Computed values

- CaSr₅Se₆ (C2/m), p-type transport: HSE06 + SOC Seebeck coefficient at 900 K (doping 1e+18 per cm³) 648 μV/K, Seebeck coefficient at 900 K (doping 1e+19 per cm³) 450 μV/K, Seebeck coefficient at 900 K (doping 1e+20 per cm³) 258 μV/K, Seebeck coefficient at 900 K (doping 1e+21 per cm³) 107 μV/K